Computed values

According to HSE06 hybrid DFT, Ba4OSe3 in Pmm2 has a calculated band gap of 2.75 eV. At the HSE12s+SOC level, the (100) surface of PtAg3 in I4/mmm (8.1 Å film) shows a calculated band gap of 0.00 eV. According to r2SCAN+SOC, Co3Fe in I4/mmm has a μ₀M_spin of 2.15 T. At the r2SCAN meta-GGA level, a neutral N vacancy in Sc2Zr4N3 in P42/mnm shows a change in net magnetic moment per vacancy of 0.00 Bohr magnetons. According to optPBE-vdW, MgCa2NP in P4/mmm has an average volume per atom of 18.9 Å³ per atom. According to DFT-LDA, InAl5As6 in P-31m (-3% uniaxial strain along [1-100], other dimensions held) has a mean density of states in a window of roughly ±0.4 eV centred on E_F of 0.291 states/eV per atom, an energy difference ΔE with respect to the unstrained lattice of 6.754 meV per atom and a σ_uniaxial (tensile > 0) of -3.932 GPa. According to r2SCAN meta-GGA, AuRhTi2 in P4/mmm has a Ti-projected spin moment magnitude from a calculation with spin-orbit coupling of 0.63 Bohr magnetons. According to HSE06+SOC, CB electrons in AlGaTe3 in Cc has a maximum S²σ/τ at 300 K for abs(S) ≥ 100 μV/K of 4.4 ×10¹⁰ W/(m K² s), a maximum S²σ/τ at 600 K for abs(S) ≥ 100 μV/K of 14 ×10¹⁰ W/(m K² s) and a maximum S²σ/τ at 900 K for abs(S) ≥ 100 μV/K of 31 ×10¹⁰ W/(m K² s). At the r2SCAN meta-GGA level, a free-standing 2D crystal of ScSeCl in Pmmn (3 layers) shows a conduction band minimum below the vacuum level of 4.58 eV. According to r2SCAN+rVV10, PdCl5 in P-1 has an energy above hull (E_hull) of 50 meV per atom, a cohesive energy per atom of 2.29 eV per atom and a density of 3.28 g/cc. At the r2SCAN+SOC level, Y4BaSi3O13 in P63 shows a bandgap (r2SCAN, SOC included) of 5.19 eV. According to r2SCAN meta-GGA, Ga4AuPt3La2 in P-4m2 has a B_0 of 121 GPa. At the r2SCAN+rVV10 level, La4Ge2SeS in P2/m shows a modulus of rigidity of 37.0 GPa, an elastic modulus of 93.3 GPa, a Poisson ratio of 0.26, a density of 5.81 g/cc, a bulk modulus of 64.6 GPa and a universal anisotropy of 1.1. At the r2SCAN meta-GGA level, PbTi10Si in C2/m shows an average volume per atom of 17.2 Å³ per atom. According to r2SCAN meta-GGA, TcBaF6 in R-3 has a spin splitting between the valence band edges of 2.53 eV and an E_CBM(opposite spin) − E_CBM of 1.42 eV. At the r2SCAN meta-GGA level, CrMo5Nb6 in Immm shows a Nb–Mo nearest-neighbor distance of 2.76 angstrom and a Nb–Cr nearest-neighbor distance of 2.79 angstrom. According to r2SCAN meta-GGA, Sc9HfAl2 in P4/mmm has a plasma energy ħω_p of 1.47 eV, an rms band velocity at the Fermi level of 1.43 ×10⁵ m/s, a ρ_0 × λ of 36.6 ×10⁻¹⁶ Ω m², a lowest Drude plasma frequency of 1.06 eV, a maximum plasma frequency of 1.64 eV and a ρ × λ (best axis) of 29.6 ×10⁻¹⁶ Ω m². According to r2SCAN meta-GGA, Zn17AgZr in R3m has a Zr 4d PDOS per atom integrated over occupied states of 3.9, a DOS-weighted average of E − E_F over occupied Zr 4d states of -1.85 eV, an Ag 4d PDOS per atom integrated over occupied states of 9.9, a DOS-weighted average of E − E_F over occupied Ag 4d states of -5.13 eV, a Zn 3d PDOS per atom integrated over occupied states of 10 and a DOS-weighted average of E − E_F over occupied Zn 3d states of -7.96 eV. At the BEEF-vdW level, PtSnNbTe6 in R3 shows a formation enthalpy of -0.23 eV per atom. At the HSE06 hybrid DFT level, C on O's site next to Hf on Zr's site in monoclinic ZrO2 in P21/c (remark: shallow levels aren't counted) shows a minimum stable charge of -2 e. At the r2SCAN+SOC level, YBa2GeS5 in Cmc21 (remark: The undoped crystal's own electrons and holes change the coefficient by 10 μV/K or more up to 10²¹ per cm³ at 300 K, up to 10²¹ at 600 K and up to 10²¹ at 900 K, and the second set's often at heavier doping and lower temperature too. Those values, of which some even have their sign reversed, hang on the overlap, and on giving electrons and holes the same relaxation time. r2SCAN can close a real gap. HSE06 gives these bands no gap) shows an undoped thermopower S at 300 K with relaxation time inversely proportional to the DOS of 0 uV/K, an undoped thermopower S at 600 K with relaxation time inversely proportional to the DOS of 0 uV/K and an undoped thermopower S at 900 K with relaxation time inversely proportional to the DOS of 1 uV/K. At the the study of a defect in DD-RSH-CAM (with r2SCAN+rVV10's lattice and size correction) level, a sulfur-on-iodine antisite (SI) in Ba2AsS3I in Pnma shows a DD-RSH-CAM donor transition level below the conduction band minimum of 2.48 eV, an acceptor charge transition level (CTL) of the defect above E_V in DD-RSH-CAM of 1.64 eV and a deepest defect level from the nearest band edge (DD-RSH-CAM) of 1.64 eV. At the r2SCAN+rVV10 level, amorphous Ba36Al35Hf29 oxide (remark: a learned potential made the glass; this method failed its lab check; its conductivities tend to be low) shows an Allen-Feldman thermal conductivity at 600 K of 0.625 W/(m·K). At the r2SCAN meta-GGA level, the (01-12) facet of KIn3Cr2O14H6 in R-3m (outermost layer 2 O, subsurface 2 H, KIn, 2 H, 2 O, O, 2 O, O and CrH and, on the other side, outermost layer O, subsurface 2 O, O and Cr) shows an average surface energy of 0.56 J/m^2, an offset of occupied surface levels above the VB edge of 0.80 eV and a mean direction-averaged surface stress (tensile positive) of 0.5 N/m.